Calculated properties

According to r²SCAN, orthorhombic SrCuZn₂Ga (Imm2) has a g(E_F) of 0.48 per eV per atom.
According to r²SCAN, EuPt4Ge12 (Im-3) has a g(E_F) of 0.53 per eV per atom.
According to r²SCAN, orthorhombic Y₈S₁₁ (Cmcm) has a g(E_F) of 0.15 per eV per atom.
At the r²SCAN level, orthorhombic Fe₂IrSi (Immm) shows a g(E_F) of 0.41 per eV per atom.
At the r²SCAN level, monoclinic La₃Co₂Ge₄ (C2/m) shows a g(E_F) of 0.56 per eV per atom.
According to r²SCAN, hexagonal PtVS₂ (P6₃/mmc) has a g(E_F) of 0.32 per eV per atom.
At the r²SCAN level, tetragonal Ti₅GeSb₂ (I4/mcm) shows a g(E_F) of 0.80 per eV per atom.
At the r²SCAN level, rhombohedral Sc₂TeSe (R-3m) shows a g(E_F) of 0.56 per eV per atom.